At the r²SCAN+U level, CaMn(BO3)2(10-14) (R-3) (O termination above O and B, from the bulk band edges) shows a surface ionization potential of 7.45 eV. At the DFT (r2SCAN) level, the (10-1) surface of UO3 (C2/c) shows a surface ionization potential of 8.08 eV. At the r²SCAN+U+rVV10 level, the (011) surface of C4H8K2N4NiO10 (P21/c) (ending in 2 H over H, from the bulk band edges) shows a surface ionization potential of 4.65 eV. According to hybrid DFT (HSE06), the (120) surface of Bi2O2(TeO3) (Aem2) (Te termination above BiO, from the bulk band edges) has a surface ionization potential of 5.64 eV. At the DFT (r2SCAN) level, Na2Mn(NH2)4(100) (P21/c) (2 H termination above half a layer of H, half a layer of N, N, half a layer of H and NaMn, from the bulk band edges) shows a surface ionization potential of 3.78 eV. At the hybrid DFT (HSE06) level, C12H8Ca2O6(001) (P21/c) (H2O (out of C2H2O) termination above CaC2H, C, 2 C (out of C2H2O) and CO2, from the bulk band edges) shows a surface ionization potential of 6.12 eV. According to hybrid DFT (HSE06), the (100) surface of Ca2FeGaO5 (Pnma) (ending in 2 O over O, from the bulk band edges) has a surface ionization potential of 6.18 eV. At the r²SCAN+U level, MgNi2(BO3)2(101) (Pnnm) shows a surface ionization potential of 6.41 eV. According to DFT (r2SCAN), SrSnSiO5(10-2) (C2/c) (2 O termination above SrSnSiO, from the bulk band edges) has a surface ionization potential of 6.89 eV. According to sX-LDA, ordered PbS0.25Se0.25Te0.5(010) (Cm) (film thickness 6.6 Å) has a surface ionization potential of 4.85 eV. At the hybrid DFT (HSE06) level, AgGaGeO4(110) (I-4) (O termination above Ge, from the bulk band edges) shows a surface ionization potential of 8.33 eV. According to hybrid DFT (HSE06), MgNb3O8(40-1) (Cm) (1.5 O (out of 2 O) termination above Nb, from the bulk band edges) has a surface ionization potential of 4.26 eV.